DFT results

According to r²SCAN+SOC, n-type conduction in monoclinic La2N2S in C2/c (remark: The undoped crystal's own electrons and holes change the coefficient by 10 μV/K or more up to 10¹⁹ per cm³ at 900 K, and the second set's often at heavier doping and lower temperature too. Those values hang on the gap, and on giving electrons and holes the same relaxation time. r2SCAN usually makes a gap too narrow. HSE06 gives these bands a gap of 1.26 eV) has a maximum PF/τ at room temperature of 28 ×10¹⁰ W/(m K² s), a maximum PF/τ at 600 K of 57 ×10¹⁰ W/(m K² s) and a maximum PF/τ at 900 K of 71 ×10¹⁰ W/(m K² s).